* orthorhombic Ba1 Cu1 Ge2 Si1 Sr1 (space group Fmmm, orthorhombic): r²SCAN αs (opaque sample) 57 %, visible light transmission (VLT) through a 10 nm film 29 %, width of the photon-energy range with hyperbolic dispersion 0.00 eV, mean imaginary part of the interband dielectric function from 800 to 2500 nm 16
* rhombohedral Ba1 In2 Sb2 (space group R3̄m, rhombohedral): r2SCAN+rVV10 αs (opaque sample) 58 %, visible light transmission (VLT) through a 10 nm film 27 %, width of the photon-energy range with hyperbolic dispersion 0.00 eV, mean imaginary part of the interband dielectric function from 800 to 2500 nm 3.1
* monoclinic Ca2 Mg1 Si2 (space group C2/m, monoclinic): r²SCAN αs (opaque sample) 56 %, visible light transmission (VLT) through a 10 nm film 25 %, width of the photon-energy range with hyperbolic dispersion 0.00 eV, mean imaginary part of the interband dielectric function from 800 to 2500 nm 8.7
* orthorhombic As1 Ba2 Rh1 (space group Amm2, orthorhombic): r2SCAN+rVV10 αs (opaque sample) 56 %, visible light transmission (VLT) through a 10 nm film 29 %, width of the photon-energy range with hyperbolic dispersion 0.00 eV, mean imaginary part of the interband dielectric function from 800 to 2500 nm 8.2
* rhombohedral Al2 Ir1 Sr1 (space group R3̄m, rhombohedral): r²SCAN αs (opaque sample) 46 %, width of the photon-energy range with hyperbolic dispersion 0.44 eV, mean imaginary part of the interband dielectric function from 800 to 2500 nm 15
* cubic Al1 Rh1 Zn1 Zr1 (space group F4̄3m, cubic): r²SCAN αs (opaque sample) 46 %, visible light transmission (VLT) through a 10 nm film 25 %, mean imaginary part of the interband dielectric function from 800 to 2500 nm 21